* InB7P6As2 (space group P3m1), +0.8% biaxial strain in the (0001) plane: rMS-RPBEl mean density of states in a window of roughly ±0.4 eV centred on EF 0.110 states/eV per atom
* GdNiBr (space group P-3m1): r2SCAN+rVV10 magnetic moment 2.33 μ_B/atom
* Ir3Ge7 (space group Im-3m), at 600 K: DFT (r2SCAN) (remark: metallic, and in good metals electrons carry most of the heat; the lattice part leaves out scattering by electrons, so may be too high) lattice thermal conductivity κL 3.6 W m⁻¹ K⁻¹, phonon thermal conductivity of the isotopically pure crystal 3.6 W m⁻¹ K⁻¹, lattice thermal conductivity at a grain size of 100 nm 2.6 W m⁻¹ K⁻¹, phonon thermal diffusivity 1.5 mm²/s, volumetric heat capacity at constant volume 2.47 MJ/(m³ K), heat-capacity-weighted mean anharmonic linewidth relative to frequency (%) 2.2
* Ba7Fe6S14 (space group C2/c): r2SCAN+rVV10 E_above_hull 0.0 meV per atom, cohesive energy 4.88 eV atom⁻¹, ρ_calc 4.25 g/cc